Computed values

| Formula | Symmetry | Theory | Result |
|---|---|---|---|
| Hf3TiC2Ge2 | P3m1 | optB88-vdW | volume of the conventional unit cell 123.4 Å³; number of formula units Z 1 |
| K2PbSnBr2Cl4 | P21/m | r²SCAN+rVV10 | conventional cell volume 579.6 Å³; number of formula units Z 2 |